formula  symmetry  case  functional  remark  result
K2NaH2F  No. 8  +2.4% biaxial strain in the (001) plane, other dimensions held  r²SCAN  -  nearest-neighbor distance averaged over all atoms 2.563 angstrom; shortest K nearest-neighbour distance 2.589 angstrom; longest K bond length in the first coordination shell 2.888 angstrom
K2FeGeTe4  I-42m  +1% uniaxial strain along [001], other dimensions held  r²SCAN  -  nearest-neighbor distance averaged over all atoms 2.882 angstrom; shortest Ge nearest-neighbour distance 2.659 angstrom; longest Ge bond length in the first coordination shell 2.659 angstrom
FeSi-type RuSi  -  -3% biaxial strain in the (111) plane, other dimensions held  r²SCAN  -  nearest-neighbor distance averaged over all atoms 2.355 angstrom; shortest Si nearest-neighbour distance 2.345 angstrom; longest Si bond length in the first coordination shell 2.915 angstrom
Zn2TiO4  Imma  on the lattice of Zn2HfO4  r²SCAN  -  nearest-neighbor distance averaged over all atoms 2.017 angstrom; average distance from the Ti site to its 6 nearest neighbors 2.019 angstrom
Sr2CdGeN  No. 11  on the lattice of Sr2ZnGeN  PBEsol  -  nearest-neighbor distance averaged over all atoms 2.360 angstrom; avg. 1NN shell distance (Cd site) 2.110 angstrom
Mg6SSeTe4  No. 156  +2.25% shear strain between [0001] and [11-20]  HSE06  -  nearest-neighbor distance averaged over all atoms 2.654 angstrom; shortest Se nearest-neighbour distance 2.563 angstrom; longest Se bond length in the first coordination shell 2.644 angstrom
SrAgTeF(100) surface  No. 129  6.4 Å film  HSE06  -  nearest-neighbor distance averaged over all atoms 2.582 angstrom; extent of the slab's atomic coordinates along the surface normal 4.896 angstrom; shortest interatomic distance d_min 2.331 angstrom
Mg2CrN3  No. 15  on the lattice of Mg2WN3  r²SCAN  -  nearest-neighbor distance averaged over all atoms 1.914 angstrom; average distance from the Cr site to its 5 nearest neighbors 1.938 angstrom
Ti3Nb  No. 59  +2.25% shear strain between [100] and [010]  r²SCAN  -  nearest-neighbor distance averaged over all atoms 2.758 angstrom; shortest Ti nearest-neighbour distance 2.748 angstrom; longest Ti bond length in the first coordination shell 3.047 angstrom
Sc4Ag2MgAl  No. 166  +2.25% uniaxial strain along [11-20], other dimensions held  r²SCAN  -  nearest-neighbor distance averaged over all atoms 2.938 angstrom; shortest Ag nearest-neighbour distance 2.926 angstrom; longest Ag bond length in the first coordination shell 3.578 angstrom
Ru4Ni3(100) surface  No. 12  8.5 Å film  r²SCAN  -  nearest-neighbor distance averaged over all atoms 2.467 angstrom; extent of the slab's atomic coordinates along the surface normal 7.652 angstrom; shortest interatomic distance d_min 2.397 angstrom
Li4OBr2(100) surface  No. 139  5.8 Å film  HSE06  -  nearest-neighbor distance averaged over all atoms 2.142 angstrom; extent of the slab's atomic coordinates along the surface normal 4.037 angstrom; shortest interatomic distance d_min 1.853 angstrom
ZrPt2S6  No. 12  -1.5% uniaxial strain along [010], other dimensions held  HSE06+D3  -  nearest-neighbor distance averaged over all atoms 2.395 angstrom; shortest S nearest-neighbour distance 2.345 angstrom; longest S bond length in the first coordination shell 2.563 angstrom
orthorhombic perovskite NaFeF3(100) surface  -  8.5 Å film  HSE06  -  nearest-neighbor distance averaged over all atoms 2.033 angstrom; extent of the slab's atomic coordinates along the surface normal 7.502 angstrom; shortest interatomic distance d_min 1.898 angstrom
Sn3SeTe2(11-20) surface  No. 164  4.4 Å film  r²SCAN  -  nearest-neighbor distance averaged over all atoms 2.850 angstrom; extent of the slab's atomic coordinates along the surface normal 2.164 angstrom; shortest interatomic distance d_min 2.751 angstrom
MgZn3Se3Te  No. 25  on the lattice of CdZn3Se3Te  HSE06  -  nearest-neighbor distance averaged over all atoms 2.540 angstrom; average distance from the Mg site to its 4 nearest neighbors 2.592 angstrom
AuCoO2  R-3m  (11-20) surface, 7.2 Å film  r²SCAN  -  nearest-neighbor distance averaged over all atoms 1.922 angstrom; extent of the slab's atomic coordinates along the surface normal 5.772 angstrom; shortest interatomic distance d_min 1.841 angstrom
alpha-Sb2Te3  -  +3.6% shear strain between [11-20] and [1-100]  HSE06+D3  -  nearest-neighbor distance averaged over all atoms 2.998 angstrom; shortest Te nearest-neighbour distance 2.962 angstrom; longest Te bond length in the first coordination shell 3.154 angstrom
YCuSb2(100) surface  No. 129  10.6 Å film  r²SCAN  -  nearest-neighbor distance averaged over all atoms 2.793 angstrom; extent of the slab's atomic coordinates along the surface normal 9.068 angstrom; shortest interatomic distance d_min 2.494 angstrom
InSbGeTe4  No. 160  +2% biaxial strain in the (0001) plane, other dimensions held  r2SCAN+rVV10  -  nearest-neighbor distance averaged over all atoms 2.971 angstrom; shortest Sb nearest-neighbour distance 3.005 angstrom; longest Sb bond length in the first coordination shell 3.221 angstrom
La2Ni4P3  I-4m2  (100) surface, 3.9 Å film  r²SCAN  -  nearest-neighbor distance averaged over all atoms 2.348 angstrom; extent of the slab's atomic coordinates along the surface normal 2.694 angstrom; shortest interatomic distance d_min 2.163 angstrom
Al3BAs4  No. 25  on the lattice of Al3BP4  HSE06  -  nearest-neighbor distance averaged over all atoms 2.192 angstrom; avg. 1NN shell distance (As site) 2.234 angstrom
Ga7NSb6  No. 119  on the lattice of Ga7NAs6  r²SCAN  -  nearest-neighbor distance averaged over all atoms 2.359 angstrom; average distance from the Sb site to its 4 nearest neighbors 2.452 angstrom
Co2Ir2CuRu2  No. 6  on the lattice of Co2Ni2CuRu2  r²SCAN  -  nearest-neighbor distance averaged over all atoms 2.468 angstrom; average distance from the Ir site to its 12 nearest neighbors 2.616 angstrom
BaAu3Ga  No. 107  on the lattice of BaAu3Si  r²SCAN  -  nearest-neighbor distance averaged over all atoms 2.706 angstrom; average distance from the Ga site to its 5 nearest neighbors 2.548 angstrom
WSbO4  No. 30  on the lattice of WBiO4  r²SCAN  doubtful: two programs disagree under PBEsol  nearest-neighbor distance averaged over all atoms 1.868 angstrom; average distance from the Sb site to its 6 nearest neighbors 2.557 angstrom
TiV2C  Cmcm  (010) surface, 13.0 Å film  r²SCAN  -  nearest-neighbor distance averaged over all atoms 2.221 angstrom; extent of the slab's atomic coordinates along the surface normal 11.99 angstrom; shortest interatomic distance d_min 2.160 angstrom
HfTa4  Fmmm  on the lattice of TiTa4  r²SCAN  -  nearest-neighbor distance averaged over all atoms 2.813 angstrom; average distance from the Hf site to its 8 nearest neighbors 2.893 angstrom
chalcopyrite-type ZnSiP2  -  +1.6% biaxial strain in the (001) plane, other dimensions held  HSE06  -  nearest-neighbor distance averaged over all atoms 2.308 angstrom; shortest P nearest-neighbour distance 2.273 angstrom; longest P bond length in the first coordination shell 2.412 angstrom
Y2Au4In3  No. 164  on the lattice of Y2Ni4In3  PBEsol  -  nearest-neighbor distance averaged over all atoms 2.751 angstrom; avg. 1NN shell distance (Au site) 2.879 angstrom
HgGa4P4Te  No. 160  on the lattice of HgGa4P4Se  r²SCAN  -  nearest-neighbor distance averaged over all atoms 2.368 angstrom; average distance from the Te site to its 4 nearest neighbors 2.720 angstrom
Au4Cu(101) surface  No. 139  8.5 Å film  r²SCAN  -  nearest-neighbor distance averaged over all atoms 2.703 angstrom; extent of the slab's atomic coordinates along the surface normal 7.777 angstrom; shortest interatomic distance d_min 2.583 angstrom